First-principles data

According to DFT (r2SCAN), Mg4PtAu2 (space group R-3m) (remark: metallic, and in good metals electrons carry most of the heat) has a ratio of bulk modulus to shear modulus of 2.11, a longitudinal elastic wave velocity (vl) of 3.92 km s⁻¹, a transverse wave speed cT of 2.11 km s⁻¹, a Debye sound velocity vD of 2.36 km s⁻¹, a Debye temperature of 265 K and a minimal lattice thermal conductivity (k_min) of 0.65 W/(m·K).
At the DFT (r2SCAN) level, AgZr2Sc2 (space group I4/mmm, tetragonal) shows an ε2^inter(3 eV) of 11 and an ε2^inter(5 eV) of 6.4.
According to DFT (r2SCAN), BiPtPd (space group C2/m, monoclinic) has a Bader volume averaged over Pd sites of 16.9 Å³, a Bader volume averaged over Pt sites of 20.8 Å³ and a Bader volume averaged over Bi sites of 22.7 Å³.
At the r²SCAN+rVV10 level, SnCdCs2Te4 (space group C2/c, monoclinic) shows a G-modulus of 6 GPa and a tensile modulus of 15 GPa.
According to DFT (r2SCAN), Ag2RhBa4 (space group C2/m, monoclinic) has an elastic stiffness constant C44 of 13.4 GPa, an elastic stiffness constant C55 of 10.2 GPa, an elastic stiffness constant C66 of 12.2 GPa, an elastic stiffness constant C15 of -0.6 GPa, an elastic stiffness constant C25 of 0.2 GPa and an elastic stiffness constant C35 of -3.1 GPa.
At the HSEsol level, In2Cu4TiHf (space group P4/mmm, tetragonal) shows an average volume per atom of 15.2 A^3/atom.
At the DFT (r2SCAN) level, SrHfP2O8 (space group C2/m, monoclinic) shows an incompressibility of 68 GPa.
At the DFT (r2SCAN) level, HgPtCs2 (space group P-3m1, trigonal) shows a crystal density of 6.72 g/cc, an energy relative to the most stable decomposition products of -17 meV per atom, an E_coh of 2.13 eV atom⁻¹ and a N(EF) of 0.35 per eV per atom.
At the r²SCAN+U level, Co6SrO11 (space group P6_3/mmc, hexagonal) shows a Bader volume averaged over Sr sites of 15.3 Å³, a Bader volume averaged over Co sites of 7.3 Å³ and a Bader volume averaged over O sites of 10.3 Å³.
According to BEEF-vdW, the (11-20) surface of RuCoNi2 (space group P-6m2) (5.1 Å film) has a density of states N(E) averaged over approximately EF ± 0.2 eV of 1.561 states/eV per atom, an electron spin polarization in an energy window around EF of -39.82 % and a maximum site-projected spin moment of 1.916 Bohr magnetons.
According to r²SCAN+rVV10, FrHoCdSe3 (space group Cmcm) (remark: 4f levels left out) has an E_hull of 0.0 meV per atom, a crystal density of 6.49 g/cc and an E_form (SOC) of -1.583 eV atom⁻¹.
At the r²SCAN+rVV10 level, Ga2CuAsTe2 (space group I-4m2, tetragonal) (T/K = 600) shows a median heat-carrier MFP of 53 nm, a median heat-carrier speed of 2.1 km s⁻¹ and a median relaxation time of heat-carrying phonons of 23 ps.